Calculated properties

r2SCAN predicts that RbHgBiBr₅Cl (P1) has a mean distance from Cl to its 2 nearest neighbours of 2.754 Å. HSE06 predicts that ZrAu2 (I4/mmm) has a lowest optical phonon at the zone centre (negative if imaginary) of 102.6 cm⁻¹. r2SCAN predicts that MgRuZn₆ (C2/m) has a field gradient Vzz (Mg) of -2.76 ×10²¹ V/m², a field gradient's asymmetry (Mg) of 0.17, a quadrupole coupling size (Mg) of 13.3 MHz, a highest NQR line (Mg) of 3.96 MHz, a field gradient Vzz (Ru) of -3.16 ×10²¹ V/m² and a field gradient's asymmetry (Ru) of 0.26. r2SCAN predicts that RuPdGa2 (Fm-3m) has a mean Bader basin volume (Ru) of 16.9 Å³, a mean Bader basin volume (Pd) of 16.0 Å³ and a mean Bader basin volume (Ga) of 11.3 Å³. r2SCAN predicts that LaAg4Sn (F-43m) has a states at Fermi level with spin-orbit coupling of 0.45 per eV per atom. r2SCAN gives BaRh₃Ge₂ (Imma) a mean Bader basin volume (Ba) of 23.1 Å³, a mean Bader basin volume (Rh) of 18.9 Å³ and a mean Bader basin volume (Ge) of 14.6 Å³. r²SCAN+SOC gives a neutral W monovacancy in V₆WGe (Pm3̄) (calculated in a cell of 32 atoms) a density of states within about 0.4 eV of the Fermi level of 0.974 states/eV per atom. r2SCAN gives K2BeGeS4 (C2) a net moment of 0.00 μB per atom. r2SCAN gives KAg₂YF₆ (R3) an electrons per atom (filled shells, F 2p) of 5.7 and a band centre from the valence band top (filled shells, F 2p) of -3.45 eV. r2SCAN predicts that the (01-12) surface of MgS (R3m) (ending in half a plane of S over Mg, S, Mg and S, from the bulk band edges) has a surface ionization energy of 7.00 eV. r²SCAN+rVV10 with HSE06 band edges predicts that Sn on the In site in Ca₃In₂As₄ (Pnnm) (at the chemical potential limit most favorable to the defect) has a formation energy with Fermi level in mid gap of 0.38 eV. r²SCAN+rVV10 gives YMgInTe₃ (Cmcm) an energy above hull of 65 meV/atom, a cohesive energy of 3.77 eV/atom, a density of 5.24 g/cm³ and a formation energy with spin-orbit coupling of -1.043 eV/atom.